DFT results

Mg2HgS3 [Fdd2], antisite sulfur on the mercury sublattice (S_Hg), at the allowed chemical potentials that minimize its formation energy by r2SCAN with HSE06 band edges (remark: further charges may be stable) → defect formation energy ΔHD,q (q = +2, EF = EV) 0.52 eV, defect formation energy ΔHD,q (q = +1, EF = EV) 0.90 eV, defect formation energy ΔHD,q (q = 0, EF = EV) 1.93 eV, defect formation energy ΔHD,q (q = -1, EF = EV) 3.95 eV, defect formation energy ΔHD,q (q = -2, EF = EV) 5.88 eV
SbAsSe3 [Pnma], antisite antimony on the arsenic sublattice (Sb_As), at the allowed chemical potentials that minimize its formation energy by r2SCAN+rVV10 with HSE06 band edges (remark: further charges may be stable) → defect formation energy ΔHD,q (q = 0, EF = EV) 0.11 eV
Ba2YTaO6 [I4/m], yttrium vacancy (V_Y), at the allowed chemical potentials that minimize its formation energy by r2SCAN with HSE06 band edges (remark: further charges may be stable) → defect formation energy ΔHD,q (q = +1, EF = EV) 2.75 eV, defect formation energy ΔHD,q (q = 0, EF = EV) 4.21 eV, defect formation energy ΔHD,q (q = -1, EF = EV) 6.28 eV, defect formation energy ΔHD,q (q = -3, EF = EV) 7.97 eV
Bi2TeO6 [P2_1/c], antisite tellurium on the bismuth sublattice (Te_Bi), at the chemical potentials of the host's decomposition phases by r2SCAN with HSE06 band edges (remark: further charges may be stable) → defect formation energy ΔHD,q (q = +1, EF = EV) -1.24 eV, defect formation energy ΔHD,q (q = 0, EF = EV) 2.56 eV, defect formation energy ΔHD,q (q = -1, EF = EV) 5.78 eV
RuGa2 [Fddd], tin substituting for gallium (Sn_Ga), at the allowed chemical potentials that minimize its formation energy by r2SCAN with HSE06 band edges → defect formation energy ΔHD,q (q = +1, EF = EV) 0.78 eV, defect formation energy ΔHD,q (q = 0, EF = EV) 1.35 eV
KNaNdTaO5 [P4/nmm], O vacancy, site 8j at 0.02 0.02 0.67, in the growth that favours it most by r2SCAN with HSE06 band edges (remark: further charges may be stable) → defect formation energy ΔHD,q (q = +2, EF = EV) -6.17 eV, defect formation energy ΔHD,q (q = +1, EF = EV) -2.56 eV, defect formation energy ΔHD,q (q = 0, EF = EV) 1.24 eV
MnAlSi [I4mm], P on Si's site, in the growth that favours it most by r2SCAN with HSE06 band edges (remark: further charges may be stable) → defect formation energy ΔHD,q (q = 0, EF = EV) 1.98 eV
Al7BN8 [Cm], phosphorus in an interstitial position (P_i), at the allowed chemical potentials that minimize its formation energy by r2SCAN with HSE06 band edges → defect formation energy ΔHD,q (q = -2, EF = EV) 12.56 eV, defect formation energy ΔHD,q (q = -3, EF = EV) 16.55 eV
2H-WS2 [P63/mmc], interstitial F, in the growth that favours it most by r2SCAN+rVV10 with HSE06 band edges → defect formation energy ΔHD,q (q = +1, EF = EV) 2.68 eV, defect formation energy ΔHD,q (q = 0, EF = EV) 2.54 eV, defect formation energy ΔHD,q (q = -1, EF = EV) 2.63 eV
La2ZnPdO6 [P2_1/c], lanthanum vacancy (V_La), at the chemical potentials of the host's decomposition phases by r2SCAN with HSE06 band edges → defect formation energy ΔHD,q (q = -3, EF = EV) 8.81 eV
CuNiSbS3 [P2_12_12_1], tin substituting for antimony (Sn_Sb), at the allowed chemical potentials that minimize its formation energy by r2SCAN with HSE06 band edges → defect formation energy ΔHD,q (q = 0, EF = EV) 1.11 eV, defect formation energy ΔHD,q (q = -1, EF = EV) 1.27 eV
CaAl2Te4 [P4/nbm], magnesium substituting for aluminum (Mg_Al), 2d (0.75, 0.25, 0.5), growth limit minimizing the defect's ΔHf by r2SCAN+rVV10 with HSE06 band edges (remark: further charges may be stable) → defect formation energy ΔHD,q (q = 0, EF = EV) 1.28 eV, defect formation energy ΔHD,q (q = -1, EF = EV) 1.39 eV
Ga2Te5 [I4/m], oxygen substituting for tellurium (O_Te), 8h site at (0.19, 0.33, 0), under the most favorable growth conditions for the defect by r2SCAN+rVV10 with HSE06 band edges → defect formation energy ΔHD,q (q = 0, EF = EV) 1.67 eV
CdAlAsSe [R3m], C on As's site, in the growth that favours it most by r2SCAN+rVV10 with HSE06 band edges → defect formation energy ΔHD,q (q = 0, EF = EV) 2.94 eV, defect formation energy ΔHD,q (q = -1, EF = EV) 3.02 eV
AgMnO4 [P2_1/c], silver vacancy (V_Ag), at the chemical potentials of the host's decomposition phases by r2SCAN with HSE06 band edges → defect formation energy ΔHD,q (q = 0, EF = EV) 2.00 eV, defect formation energy ΔHD,q (q = -1, EF = EV) 2.18 eV
CaP [P-62m], selenium substituting for phosphorus (Se_P), 4h position, fractional coordinates 1/3, 2/3, 0.2, in the growth environment where the defect forms most easily by r2SCAN with HSE06 band edges (remark: further charges may be stable) → defect formation energy ΔHD,q (q = +1, EF = EV) 1.46 eV, defect formation energy ΔHD,q (q = 0, EF = EV) 1.32 eV, defect formation energy ΔHD,q (q = -1, EF = EV) 1.52 eV